DFT results

According to r2SCAN+rVV10 with HSE06 band edges, a film of cubic CoAl<sub>2</sub>O<sub>4</sub>(100) on cubic Si(110), coincidence cell 3 has a valence offset (film less substrate) of -2.34 eV and a conduction offset (film less substrate) of 1.63 eV.
At the r2SCAN+rVV10 with HSE06 band edges level, P63mc GaN(0001)A on P-3m1 ZrS2(0001) shows a valence offset (film less substrate) of -1.47 eV and a conduction offset (film less substrate) of 0.06 eV.
At the r2SCAN+rVV10 with HSE06 band edges level, a film of cubic perovskite RbCaF<sub>3</sub>(100) on orthorhombic In<sub>4</sub>Te<sub>3</sub>(010) shows a valence offset (film less substrate) of -5.49 eV and a conduction offset (film less substrate) of 2.76 eV.
According to r2SCAN+rVV10 with HSE06 band edges, a film of cubic BP(110) on tetragonal AlInP<sub>2</sub>(112) [zincblende (110)] has a valence offset (film less substrate) of 0.42 eV and a conduction offset (film less substrate) of 0.19 eV.
According to r2SCAN+rVV10 with HSE06 band edges, a film of cubic CaSe(100) on tetragonal AgGaS<sub>2</sub>(101) has a valence offset (film less substrate) of 0.104 eV and a conduction offset (film less substrate) of 0.679 eV.
According to r2SCAN+rVV10 with dielectric-dependent hybrid r2SCAN band edges, a film of tetragonal ZnSnAs<sub>2</sub>(100) on tetragonal CdGeAs<sub>2</sub>(100), coincidence cell 3 (remark: not checked against measurements) has a valence offset (film less substrate) of 0.06 eV and a conduction offset (film less substrate) of 0.23 eV.
According to r2SCAN+rVV10 with HSE06 band edges, P21/m HfSe3(001) on Pn-3m Cu2O(110) has a valence offset (film less substrate) of 0.00193 eV and a conduction offset (film less substrate) of -1.12 eV.
According to r2SCAN+rVV10 with HSE06 band edges, a film of chalcopyrite-type ZnSnSb<sub>2</sub>(110) on tetragonal CdZnTe<sub>2</sub>(112) [zincblende (110)], coincidence cell 2 (remark: not checked against measurements) has a valence offset (film less substrate) of 0.74 eV and a conduction offset (film less substrate) of -0.43 eV.
At the r2SCAN+rVV10 with HSE06 band edges level, P63/mmc LaSeF(10-10) on F-43m CuCl(110) shows a valence offset (film less substrate) of 0.0938 eV and a conduction offset (film less substrate) of 0.178 eV.
At the r2SCAN+rVV10 with HSE06 band edges level, a film of rhombohedral CaPdF<sub>6</sub>(01-12) on tetragonal YPO<sub>4</sub>(110) shows a valence offset (film less substrate) of -1.70 eV and a conduction offset (film less substrate) of -5.14 eV.
At the r2SCAN+rVV10 with HSE06 band edges level, a film of rhombohedral B<sub>6</sub>P(01-12) on tetragonal MgSiAs<sub>2</sub>(100) shows a valence offset (film less substrate) of -0.88 eV and a conduction offset (film less substrate) of 0.57 eV.
At the r2SCAN+rVV10 with HSE06 band edges level, Pn-3m Cu2O(111) on Cmcm KCuO2(110) shows a valence offset (film less substrate) of 1.58 eV and a conduction offset (film less substrate) of 0.594 eV.